Computed values

| Compound | Space group | Theory | Remark | Result |
|---|---|---|---|---|
| Li3CuU2Se6 | P-1 | DFT (r2SCAN) | - | net magnetization 0.33 Bohr magnetons per atom |
| CsRbSnTeS2 | C2/m | r2SCAN+rVV10 | without LO-TO splitting | top zone-centre optical mode 382 cm⁻¹ |
| Tl6ICl5 | C2/m | r2SCAN+SOC | - | VB spin splitting 0.00 meV; coefficient α of the SOC-induced valence-band spin splitting 0.00 eV Å; conduction-electron spin splitting 0.00 meV; spin-splitting coefficient α for conduction electrons 0.00 eV Å |
| Ba6Ni7F26 | Immm | r2SCAN+U | - | average Bader charge of Ba 1.74 e; average Bader charge of Ni 1.48 e; average Bader charge of F -0.80 e |
| SrO2 | Immm | hybrid DFT (HSE06) | - | calculated band-gap energy 4.21 eV |
| C16H23NO8 | P1 | r2SCAN+rVV10 | - | single-crystal elastic constant C44 3.8 GPa; single-crystal elastic constant C55 7.8 GPa; single-crystal elastic constant C66 8.9 GPa; single-crystal elastic constant C14 -1.1 GPa; single-crystal elastic constant C15 -2.2 GPa; single-crystal elastic constant C16 2.3 GPa |
| Ag2Zn3 | I4/mmm | DFT (r2SCAN) | - | DOS(EF) 0.21 per eV per atom |
| CsLiInBr3 | P21/m | hybrid DFT (HSE06) | - | calculated band-gap energy 3.67 eV |